When RbAg₃SeS [C2/m] is calculated with r2SCAN shifted to the HSE06 gap, the real part of the refractive index at 589 nm with the electric field 37° off the a axis is 2.69, the real part of the refractive index for E ∥ b at 589 nm is 2.79 and the refractive index (589 nm, 13° from c) is 2.83.
When the BaB₂O₄(11-20)/Nd₂O₂Se(0001) interface is calculated with r2SCAN+rVV10, the separation work is 0.74 J m-2, the shortest film–substrate distance is 2.44 Å and the interface dipole is -1.68 eV.
When Y₃Te₂ [R-3m] is calculated with r2SCAN+rVV10, the average volume per atom is 30.7 Å^3/atom.
When PbMo₃O₆(PO₄)₂ [P2₁/m] is calculated with r2SCAN+U, the P 3p PDOS per atom integrated over occupied states is 1.0, the VBM-referenced center of mass of the occupied P 3p partial DOS is -6.71 eV, the O 2p PDOS per atom integrated over occupied states is 4.9 and the VBM-referenced center of mass of the occupied O 2p partial DOS is -4.10 eV.
When In₄Ga₅Sn₂ [P2/m] is calculated with r2SCAN, the 5s-projected local density of states at the Fermi level per eV per indium atom is 0.11, the 5p-projected local density of states at the Fermi level per eV per indium atom is 0.26, the 4s-projected local density of states at the Fermi level per eV per gallium atom is 0.090, the 4p-projected local density of states at the Fermi level per eV per gallium atom is 0.27, the 5s-projected local density of states at the Fermi level per eV per tin atom is 0.076 and the 5p-projected local density of states at the Fermi level per eV per tin atom is 0.39.
When CrTiTaO₆ [P-31c] is calculated with r2SCAN+U, the electric field gradient Vzz at O is 4.89 ×10²¹ V/m², the asymmetry parameter of the electric field gradient at O is 0.58, the absolute value of the nuclear quadrupole coupling constant of oxygen is 3.03 MHz and the highest pure quadrupole resonance frequency of oxygen is 0.859 MHz.
When CaBrCl [P2₁/m] is calculated with r2SCAN+rVV10, the Br 4p PDOS per atom integrated over occupied states is 5.7, the VBM-referenced center of mass of the occupied Br 4p partial DOS is -1.16 eV, the Cl 3p PDOS per atom integrated over occupied states is 5.8 and the VBM-referenced center of mass of the occupied Cl 3p partial DOS is -1.90 eV.
We ran r2SCAN+rVV10 with HSE06 band edges on Ba₂ZnBi₂(010) covered by Ca₃SnO(110) and found that its valence-band offset (Ca₃SnO minus Ba₂ZnBi₂) is 0.278 eV and its conduction-band offset (Ca₃SnO minus Ba₂ZnBi₂) is 0.487 eV.